When La4SbAsTe2 [P2/m, monoclinic] is calculated with r2SCAN+rVV10, the band centre from the Fermi level (filled shells, Te 5s) is -11.98 eV, the electrons per atom (filled shells, Te 5p) is 4.4 and the band centre from the Fermi level (filled shells, Te 5p) is -3.72 eV.
We ran r2SCAN+rVV10 on cesium plutonium vanadium sulfide (CsPuVS4) [P21/m, monoclinic] and found that its band centre from the Fermi level (filled shells, V 3d) is -3.22 eV, its electrons per atom (filled shells, S 3p) is 4.6 and its band centre from the Fermi level (filled shells, S 3p) is -3.42 eV.
When lanthanum rhodium phosphide (LaRhP2) [R-3m, rhombohedral] is calculated with r2SCAN, the band centre from the Fermi level (filled shells, P 3p) is -4.01 eV.
When Y5AsTe5 [C2/m] is calculated with r2SCAN+rVV10, the band centre from the Fermi level (filled shells, Te 5s) is -12.15 eV, the electrons per atom (filled shells, Te 5p) is 4.6 and the band centre from the Fermi level (filled shells, Te 5p) is -3.75 eV.
When ordered SnTe0.5Se1.5 [Pmn21, orthorhombic] is calculated with r2SCAN+rVV10, the band centre from the Fermi level (filled shells, Te 5p) is -2.14 eV, the electrons per atom (filled shells, Se 4p) is 4.4 and the band centre from the Fermi level (filled shells, Se 4p) is -2.53 eV.
When CrNbSe4S [P21/m, monoclinic] is calculated with r2SCAN+rVV10, the band centre from the Fermi level (filled shells, S 3p) is -4.15 eV.
We ran r2SCAN+rVV10 on cesium silver uranium sulfide (Cs2AgU3S8) [Cm, monoclinic] and found that its band centre from the Fermi level (filled shells, U 5f) is -1.20 eV, its electrons per atom (filled shells, S 3p) is 4.5 and its band centre from the Fermi level (filled shells, S 3p) is -2.90 eV.
When zirconium indium carbide (Zr4InC3) [P63/mmc, hexagonal] is calculated with r2SCAN, the band centre from the Fermi level (filled shells, C 2p) is -2.99 eV.